When tetragonal Ni3AlS4 [I-42m, #121] is calculated with PBEsol+DMFT, the γ_el is 27.480 mJ/(mol K²).